Calculated properties

vdW-DF3-opt2 run on VPdNi4 (F-43m, no. 216), Au substitutional on Pd, 1 in 4 finished: substitution energy = 0.3 eV
DFT (r2SCAN) run on Ca4Al6CrO16 (I-4, no. 82) (remark: signs depend on the cell's orientation) finished: bare electronic contribution to r41 = 0.08 pm/V, bare electronic contribution to r63 = 0.08 pm/V, bare electronic contribution to r51 = -0.53 pm/V, bare electronic contribution to r13 = -0.53 pm/V
r2SCAN+rVV10 run on RbCuScSe3 (Cmcm) finished: CIELAB lightness L* = 48, CIELAB a* (+ red, − green) = -1, CIELAB b* = -14, C*_ab = 14
DFT (r2SCAN) run on YCo2Ga3 (Cmcm, no. 63) finished: occupation n_4d per Y atom = 2.1, barycentre of the filled part of the Y 4d band referenced to the Fermi energy = -2.47 eV, occupation n_3d per Co atom = 7.9, barycentre of the filled part of the Co 3d band referenced to the Fermi energy = -1.79 eV, occupation n_4s per Ga atom = 1.1, barycentre of the filled part of the Ga 4s band referenced to the Fermi energy = -7.03 eV
r2SCAN+rVV10 run on cubic perovskite RbGeI3(110)/orthorhombic RbO(001) finished: ideal work of separation (W_sep) = 0.334 J m-2, d_min (film–substrate) = 3.74 Å, interfacial dipole energy = 2.96 eV
DFT (r2SCAN) run on BaSrPd2In2 (P-3m1, no. 164) finished: calculated VBM–CBM gap = 0.0 eV
DFT (r2SCAN) run on Zr3SnO8 (P-43m), at 300 K finished: phonon thermal conductivity (κ_ph) = 4.2 W/(m·K), lattice thermal conductivity without isotope scattering = 4.2 W/(m·K), lattice thermal conductivity κ_L for 100 nm grains = 3.7 W/(m·K), lattice thermal diffusivity = 1.5 mm²/s, constant-volume heat capacity = 2.78 MJ/(m³ K), heat-capacity-weighted anharmonic linewidth (% of frequency) = 3.5
hybrid DFT (HSE06) run on C8H12ClN3O3S (P21, no. 4) finished: calculated VBM–CBM gap = 4.1 eV
r2SCAN+SOC run on Y3Pd2Si3 (Cmcm) (remark: The undoped crystal's own electrons and holes change the coefficient by 10 μV/K or more up to 10²¹ per cm³ at 300 K, up to 10²¹ at 600 K and up to 10²¹ at 900 K, and the second set's often at heavier doping and lower temperature too. Those values hang on the overlap, and on giving electrons and holes the same relaxation time. HSE06 gives these bands no gap) finished: conductivity-to-relaxation-time ratio (undoped, a direction, 300 K) = 190 ×10¹⁸ per Ω m s, conductivity-to-relaxation-time ratio (undoped, a direction, 600 K) = 190 ×10¹⁸ per Ω m s, conductivity-to-relaxation-time ratio (undoped, a direction, 900 K) = 190 ×10¹⁸ per Ω m s, undoped conductivity σ along lattice vector b divided by scattering time τ at 300 K = 170 ×10¹⁸ per Ω m s, undoped conductivity σ along lattice vector b divided by scattering time τ at 600 K = 170 ×10¹⁸ per Ω m s, undoped conductivity σ along lattice vector b divided by scattering time τ at 900 K = 170 ×10¹⁸ per Ω m s
r2SCAN+rVV10 run on monoclinic Cu2SiSe3(010)/cubic InAs(110) finished: ideal work of separation (W_sep) = 0.492 J m-2, d_min (film–substrate) = 2.38 Å, interfacial dipole energy = 0.297 eV
DFT (r2SCAN) run on ZnS (P3m1, no. 156), at 300 K finished: phonon frequency at 50% of cumulative κ_lat (grain size 100 nm) = 74 cm⁻¹, phonon frequency at 90% of cumulative κ_lat (grain size 100 nm) = 141 cm⁻¹
r2SCAN+U and HSE06 run on SnGeVO6 (P42nm, no. 102) finished: peak electromechanical coupling k² of the shear thickness mode = 0.1 %, highest e_31,f under substrate clamping = 0.22 C/m2, highest piezoelectric harvester figure of merit = 0.18 GPa
PET-OMat-S (machine-learned potential) run on Fe2Mn (Cmcm) finished: Voigt–Reuss–Hill shear modulus = 75.34 GPa, Young's modulus E in the Hill approximation = 189.9 GPa, Poisson's ratio from the Hill-averaged bulk and shear moduli = 0.260, polycrystalline longitudinal sound velocity = 5.307 km s⁻¹, polycrystalline transverse sound velocity = 3.022 km s⁻¹, elastic Debye temperature θ_D = 447.2 K
DFT (r2SCAN) run on Y3Si5(0001)/Si(111) interface with Bi substituted for Si, 0.65×10¹⁴ per cm² (remark: the Fermi level reaches a band edge; an idealized interface; this method failed its lab check) finished: change in n-type Schottky barrier height (doped − undoped) = -0.04 eV
r2SCAN with HSE06 band edges run on crystalline AlTa on amorphous ZrO2 with 2 O/nm² between them (remark: a learned potential made the glass; doubtful) finished: Schottky barrier Φ_p = 3.971 eV
DFT (r2SCAN) run on TiIrAu (C2/m, no. 12) finished: ρλ product along the least favorable axis = 19.6 ×10⁻¹⁶ Ω m²
r2SCAN+U run on Ca5V3O13 (P-3, no. 147) finished: volumetric mass density = 3.27 g/cc
r2SCAN+rVV10 run on La4PtPS2 (P2/m) finished: CIELAB lightness L* = 53, CIELAB a* (+ red, − green) = -5, CIELAB b* = -7, C*_ab = 9
r2SCAN+rVV10 run on K3Pa2PuTe6 (C2/m, no. 12) finished: Drude plasma energy ħΩ_p = 1.14 eV, square root of the mean-square Fermi velocity = 1.91 ×10⁵ m/s, minimum unscreened plasma frequency = 0.45 eV, maximum plasma frequency = 1.43 eV
r2SCAN+rVV10 run on C8H22I4N2Pb (P21/c, no. 14) finished: electron band mass = 0.46 m_e
r2SCAN+rVV10 run on Tl3CdPu2S6 (C2/m, no. 12) finished: principal EFG component V_zz at the Cd site = -1.76 ×10²¹ V/m², EFG asymmetry (Cd) = 0.97
r2SCAN shifted to the HSE06 gap run on SrHf15O31 (P1) finished: refractive index at 589 nm for light polarized at 37° to b = 2.05, principal refractive index at 589 nm (axis inclined 48° to c) = 2.09, principal refractive index at 589 nm (axis inclined 42° to c) = 2.10
r2SCAN+rVV10 with HSE06 band edges run on monoclinic Y2SiO5(11-1) with a tetragonal Ba4Sb2O(101) overlayer finished: valence band lineup (Ba4Sb2O measured from Y2SiO5) = 3.95 eV, conduction band lineup (Ba4Sb2O measured from Y2SiO5) = -1.66 eV
DFT (r2SCAN) run on Rb2PbHfSe4 (P2/m), on the lattice of K2PbHfSe4 finished: elastic Debye temperature θ_D = 223.1 K